First-principles data

According to HSE06, Bi on the Si site in melt-quenched amorphous silicon-nitrogen-oxygen (40 at.% Si, 40 at.% N and 20 at.% O) (remark: this method missed its lab check in oxides; a learned potential made the glass) has a standard deviation over sites of the vertical level above valence band (charge +1 to 0) of 0.98 eV, a standard deviation over sites of the vertical level above valence band (charge 0 to -1) of 0.96 eV and a standard deviation over sites of the vertical level above valence band (charge -2 to -1) of 0.91 eV.